First-principles data

[r2SCAN+rVV10] R-3c LaAlO3(10-14) on Pnnm InS(100): ideal work of separation (W_sep) = 0.57 J/m2, minimum interfacial distance = 2.12 Å, interface dipole (ID) = -1.40 eV
[r2SCAN+rVV10] monoclinic La₆Sn₂AsTe₃ in No. 12: plasma frequency = 2.53 eV, rms Fermi velocity ⟨v_F²⟩^(1/2) = 5.87 ×10⁵ m/s, product of electrical resistivity ρ and carrier mean free path λ = 46.4 ×10⁻¹⁶ Ω m², lowest plasma frequency ω_p = 2.21 eV, Drude plasma energy (maximum over directions) = 2.77 eV, product of bulk resistivity and mean free path (ρ_0λ) along the optimal axis = 39.0 ×10⁻¹⁶ Ω m²
[r2SCAN+rVV10 with HSE06 band edges] bilayer with MoS₂ on top of MoSi₂N₄ (remark: this method failed a lab check: barrier for holes): valence-band edge of MoSi₂N₄ above that of MoS₂ = 0.245 eV
[rVV10] tetragonal Sr₂Fe₂OSe₂F₂ in No. 139, at 12 GPa: average DOS within approximately ±0.2 eV of the Fermi level = 0.518 states/eV per atom, degree of spin polarisation around E_F = 7.79 %, largest single-site spin moment (m_max) = 2.909 Bohr magnetons
[DFT-r2SCAN] orthorhombic Sc₅Sn₂Ge₂ in No. 64: Im ε_inter at ħω = 0.5 eV = 28, Im ε_inter at ħω = 0.75 eV = 37, Im ε_inter at ħω = 1 eV = 33, Im ε_inter at ħω = 1.25 eV = 22, Im ε_inter at ħω = 1.5 eV = 18, Im ε_inter at ħω = 2 eV = 16
[DFT-r2SCAN] tetragonal PrPt₂Zn₄ (211) in No. 136: E_vac − E_F = 3.97 eV
[DFT-r2SCAN] hexagonal LaPt₂B in No. 180: reflectance at a wavelength of 450 nm = 43 %, reflectance at a wavelength of 550 nm = 46 %, reflectance at a wavelength of 633 nm = 49 %, reflectance at a wavelength of 650 nm = 52 %
[DFT-r2SCAN] monoclinic Sr₃Zn₃Al in No. 12: magnetic moment = 0.04 Bohr magnetons per atom
[DFT-r2SCAN] tetragonal Y₅Au₂Sn in No. 140: real part of the dielectric function at 633 nm = -3.8, optical dielectric constant (imaginary part, 633 nm) = 13
[PET-OMat-S (machine-learned potential)] orthorhombic Au₂Zn₃Cu₃ in No. 59, superlattice with 2/2 periodicity: formation energy = -0.13 eV per atom
[DFT-r2SCAN] monoclinic Sr₂InGa₃ in No. 8: CIELAB lightness = 82, CIELAB a* = -4, colour coordinate b* = -2, C* value in CIELAB color space = 5
[DFT-r2SCAN] NaDyPd6O8 in Pm-3, at 300 K: lattice thermal conductivity = 12 W m⁻¹ K⁻¹, isotopically pure κ_ph = 12 W m⁻¹ K⁻¹, lattice thermal conductivity including grain-boundary scattering (100 nm grains) = 6.9 W m⁻¹ K⁻¹, phononic thermal diffusivity = 4.2 mm²/s, constant-volume heat capacity = 2.78 MJ/(m³ K), heat-capacity-weighted anharmonic phonon linewidth as a percentage of frequency = 1.4
[DFT-r2SCAN] Ba4SSe3 in Cmmm, -2.4% biaxial strain in the (100) plane: cell length a = 9.493 Å, lattice constant b = 12.87 Å, unit-cell edge length c = 4.549 Å, calculated density = 4.891 g/cm3, mean nearest-neighbour distance = 3.208 Å, min. Ba–1NN distance = 3.181 Å
[DFT-r2SCAN] cubic Sc₄S₃ (411) in No. 220: specific surface energy = 1.10 J/m2
[DFT-r2SCAN] orthorhombic YGa₂Al in No. 62: Y 4d partial density of states at the Fermi level per eV per Y atom = 0.32, Ga 4s partial density of states at the Fermi level per eV per Ga atom = 0.021, Ga 4p partial density of states at the Fermi level per eV per Ga atom = 0.12, Al 3p partial density of states at the Fermi level per eV per Al atom = 0.078
[DFT-r2SCAN] monoclinic Ta₂O₃(SO₃)₂ in No. 14: minimum S–O interatomic distance = 1.52 Å, minimum Ta–O interatomic distance = 1.89 Å